hybrid DFT (HSE06) predicts that orthorhombic ordered Mg0.5Hg0.5Te (No. 31) has a calculated band gap of 1.35 eV. r2SCAN shifted to the HSE06 gap gives monoclinic Na3BiSiO4(CO3) (No. 11) a refractive index at 589 nm (along b) of 1.77, a refractive index at 589 nm (at 22° from a) of 1.78 and a refractive index at 589 nm (at 20° from c) of 1.81. DFT (r2SCAN) gives rhombohedral Sc4MgGa3 (No. 166) a field gradient Vzz (Mg) of -0.27 ×10²¹ V/m², a field gradient's asymmetry (Mg) of 0.00, a quadrupole coupling size (Mg) of 1.31 MHz and a highest NQR line (Mg) of 0.393 MHz. r2SCAN+rVV10 with HSE06 band edges predicts that interstitial F in 2H-MoS2 (P63/mmc) (in the growth that favours it most) (remark: further charges may be stable) has a formation energy with Fermi level at valence band top (charge +1) of 2.13 eV and a formation energy with Fermi level at valence band top (charge -1) of 2.46 eV. MS-PBEl gives orthorhombic Cu2CdSnS2Se2 (No. 42) (remark: doubtful: it includes the strain energy of another functional's geometry) a formation energy of -0.31 eV per atom. vdW-DF-cx predicts that tetragonal Rh3Cu4 (No. 139) (remark: doubtful: it includes the strain energy of another functional's geometry) has a formation energy of 0.06 eV per atom. hybrid DFT (HSE06) predicts that Nb on Ge's site in amorphous GeO2 (remark: this method failed its lab check; a learned potential made the glass) has a standard deviation over sites of the transition level above valence band (+1/0) of 0.16 eV and a standard deviation over sites of the transition level above valence band (+1/-1) of 0.41 eV. r2SCAN+U predicts that tetragonal V2WO6 (No. 136) has a calculated least direct gap of 0.98 eV. DFT (r2SCAN) gives monoclinic BaNi2In2 (No. 12) a unscreened plasma energy of free electrons of 3.95 eV, a least unscreened plasma energy over polarisations of 3.24 eV, a lowest plasmon of 10.43 eV, a plasmonic quality −ε1/ε2 at 633 nm of 0.42, a sunlight absorbed by an opaque piece of 40 % and a daylight through a 10 nm film of 36 %. r2SCAN+rVV10 gives Sc2S3-type lutetium(III) selenide a rms displacement along one axis at 0 K (Lu) of 0.034 Å and a rms displacement along one axis at 0 K (Se) of 0.041 Å. hybrid DFT (HSE06) gives monoclinic In3AsS3 (No. 8) an electronic permittivity of 6.30, a refractive index of 2.51, a birefringence of 0.127, a reflectance below the gap of 0.185 and an electronic polarisability of 29.2 Å³ per formula unit. DFT (r2SCAN) predicts that orthorhombic CaInAlS4 (No. 63) has an electron density of states mass of 0.34 m_e, an effective density of conduction states at 300 K of 5e+18 per cm³, a distance to the next conduction band of 0.58 eV, a hole mass of 1.4 m_e, a hole density of states mass of 3.4 m_e and an effective density of valence states at 300 K of 1.6e+20 per cm³. DFT (r2SCAN) gives tetragonal VMoNi (No. 129) an elastic constant (C11) of 363 GPa, an elastic constant (C12) of 194 GPa, an elastic constant (C13) of 154 GPa, an elastic constant (C33) of 406 GPa, an elastic constant (C44) of 89.1 GPa and an elastic constant (C66) of 108 GPa. r2SCAN+U+rVV10 predicts that trigonal KNiScCl6 (No. 149) has an electron density of states mass of 8.9 m_e, an effective density of conduction states at 300 K of 6.7e+20 per cm³, a distance to the next conduction band of its spin of 0.00 eV, a distance to the conduction bottom of the other spin of 0.62 eV, a hole mass of 6.8 m_e and a hole density of states mass of 7.1 m_e. DFT (r2SCAN) gives trigonal BiZnInF6 (No. 149) a hole mass (in the ab plane) of 2.6 m_e and a hole mass (along c) of 1.6 m_e. DFT (r2SCAN) gives hexagonal TaAu3 (No. 187) a states at the Fermi level of 0.43 per eV per atom. DFT (r2SCAN) gives orthorhombic LiGdO2 (No. 62) a log moment slope with log volume of 0.02 and a hydrostatic bulk modulus of 119 GPa. r2SCAN with spin–orbit coupling predicts that electrons in SmBi2O4Cl (P4/mmm) has a Seebeck coefficient at 900 K (doping 1e+18 per cm³) of -499 μV/K, a Seebeck coefficient at 900 K (doping 1e+19 per cm³) of -304 μV/K and a Seebeck coefficient at 900 K (doping 1e+20 per cm³) of -131 μV/K. DFT (r2SCAN) predicts that hexagonal YTiSi3 (No. 194) has an electrons per atom (filled shells, Y 4d) of 2.1, a band centre from the Fermi level (filled shells, Y 4d) of -3.33 eV, an electrons per atom (filled shells, Ti 3d) of 3.1, a band centre from the Fermi level (filled shells, Ti 3d) of -1.96 eV, an electrons per atom (filled shells, Si 3p) of 2.9 and a band centre from the Fermi level (filled shells, Si 3p) of -3.48 eV. r2SCAN+rVV10 with HSE06 band edges predicts that the KN3(100)/hexagonal MoTe2(0001) interface has a valence offset (film less substrate) of -1.16 eV and a conduction offset (film less substrate) of 3.15 eV. DFT (r2SCAN) gives tetragonal SrZn2InAl (No. 107) a quadrupole coupling size (Zn) of 6.39 MHz, a highest NQR line (Zn) of 1.71 MHz, a field gradient Vzz (In) of -1.72 ×10²¹ V/m², a field gradient's asymmetry (In) of 0.00, a quadrupole coupling size (In) of 32.2 MHz and a highest NQR line (In) of 5.36 MHz. DFT (r2SCAN) gives tetragonal BaCoAm2S5 (No. 140) a sizes of spin moments (with spin-orbit coupling, Co) of 2.28 μB, a sizes of spin moments (with spin-orbit coupling, Am) of 5.68 μB, a sizes of spin moments (with spin-orbit coupling, S) of 0.15 μB and a net spin moment (with spin-orbit coupling) of 8.70 μB per formula unit. r2SCAN+U gives KW3Cl9 (P-31m) a bulk modulus of 14 GPa. DFT (r2SCAN) predicts that NaInOS (Pmc21) has a calculated least direct gap of 2.46 eV.